DFT results

crystal & space group & functional & remark & result \\
\hline
ZrHf3O8 & I-42m & DFT (r2SCAN) & - & total spin moment 0.00 μB/formula unit \\
Fe4K2O7 & P-31m & DFT (PBE) & - & magnetic moment 0.00 μB per formula unit \\
C30H24CuN6O10S2 & P-1 & r2SCAN+rVV10 & - & net moment per formula unit 1.00 μB \\
Pt7Rh5 & C2/m & DFT (r2SCAN) & - & magnetic moment 6.09 μB/formula unit \\
Th3LaC4 & R-3m & DFT (r2SCAN) & - & magnetic moment 0.00 μB per formula unit \\
Sr2PtGa & Amm2 & rev-vdW-DF2 & - & total spin moment 0.00 μB per formula unit \\
AgAu2Mn & I-4m2 & HSEsol & other calculations of this phase find no net moment & net moment 4.59 μB/formula unit \\
iron telluride & P63/mmc & OFR2 & other calculations of this phase find no net moment & total spin moment 1.84 μB/formula unit \\